Calculated properties

Formula	Space group	Method	50 K vibrational entropy [J/(mol K)]	100 K vibrational entropy [J/(mol K)]	200 K vibrational entropy [J/(mol K)]	298 K vibrational entropy [J/(mol K)]	600 K vibrational entropy [J/(mol K)]	1000 K vibrational entropy [J/(mol K)]
Ca6Co(CN2)2N3	P21212	r2SCAN	16	77	216	328	562	750